Task: estimate the r2SCAN meta-GGA result for VMo<sub>7</sub> (#123).
Answer: average QTAIM charge of V 0.75 e and average QTAIM charge of Mo -0.11 e

Q: What does r2SCAN+U+rVV10 give for Na<sub>2</sub>TlTiBr<sub>6</sub> (#1)?
A: The average QTAIM charge of Na is 0.88 e, the average QTAIM charge of Tl is 0.69 e, the average QTAIM charge of Ti is 1.82 e and the average QTAIM charge of Br is -0.71 e.